Simulation summary

AlIn5As6 (Cm) | PET-OMAD-S (machine-learned potential) | unit-cell volume (24 atoms): 654.6 Å³ | volume per atom: 27.28 Å³
HfSi3N4 (P4/mmm) | SevenNet-l3i5 (machine-learned potential) (remark: doubtful: it relaxed to a cell whose proportions differ from the given one's by over 8%) | cell volume V: 87.96 Å³ | number of formula units Z: 1
GeBi3SbSe7 (P3m1) | rev-vdW-DF2 | unit cell volume (Z = 1): 329.4 Å³
SnGe2N4 (P2_1/m) | DFT-PBEsol | cell volume (14 atoms): 192.3 Å³ | volume per atom: 13.74 Å³
TaNbW2Al12 (Pmmm) | PET-OMat-S (machine-learned potential) | conventional cell volume: 249.5 Å³ | number of atoms in the cell: 16 | volume per atom: 15.59 Å³
HfGe3O8 (P-42m) | DFT-r2SCAN | conventional cell volume (12 atoms): 121.2 Å³
TiSnS2Se2 (P3m1) | rev-vdW-DF2 | cell volume V (Z = 2): 270.7 Å³
MgGeN2 (R-3m) | r2SCAN+D3(BJ) | volume of the conventional unit cell (hexagonal axes, 12 atoms): 111.6 Å³ | volume per atom: 9.299 Å³
NaPrO2 (I4_1/amd) | DFT-r2SCAN | unit-cell volume (16 atoms): 253.6 Å³
AlTa4W5 (P4/mmm) | DFT-r2SCAN | volume of the unit cell (10 atoms): 165.8 Å³ | volume per atom: 16.58 Å³
Y4RhGa3 (Pmm2) | DFT-r2SCAN | conventional cell volume: 185.6 Å³ | number of formula units Z: 1
Ir3Pb4 (R-3m) | MACE-MPA-0 (machine-learned potential) | cell volume (hexagonal axes, 21 atoms): 482.4 Å³ | volume per atom: 22.97 Å³
LuN2 (Fm-3m) | DFT-PBE | cell volume V: 156.7 Å³ | number of formula units Z: 4 | volume per atom: 13.06 Å³
AgSn3SbTe5 (R3m) | DFT-r2SCAN | unit cell volume (hexagonal axes, 30 atoms): 931.2 Å³
Tl5AgBr2Cl4 (Amm2) | r2SCAN+rVV10 | unit cell volume: 787.7 Å³ | number of atoms in the cell: 24 | volume per atom: 32.82 Å³
Cm2O3 (P-3m1) | DFT-r2SCAN | conventional cell volume: 74.85 Å³ | number of atoms in the cell: 5
Te2SeO7 (Pmn2_1) | r2SCAN+D4 | unit cell volume (Z = 2): 304.6 Å³
Nb6Ta4MoTi (Imm2) | DFT-r2SCAN | conventional cell volume: 425.5 Å³ | number of atoms in the cell: 24
Ba2SnZrO6 (P4/mmm) | MACE-MPA-0 (machine-learned potential) | unit-cell volume (Z = 1): 150.4 Å³
Sr2CrCl6 (P-1) | r2SCAN+rVV10 | conventional cell volume (Z = 1): 244.1 Å³
LiSc4Co2 (R-3m) | DFT-HSE06 (remark: doubtful: it relaxed to a cell whose proportions differ from the given one's by over 8%) | cell volume V (hexagonal axes, 21 atoms): 373.0 Å³
Ba9Ca17VO27 (P3m1) | r2SCAN0 | cell volume V (Z = 1): 846.7 Å³
V2Pd5Au (I4/mmm) | DFT-PBEsol (remark: not the ground state) | cell volume (Z = 2): 232.0 Å³ | volume per atom: 14.50 Å³
Si2O3Cl2 (P321) | vdW-DF-cx | unit cell volume (Z = 1): 166.3 Å³ | volume per atom: 23.76 Å³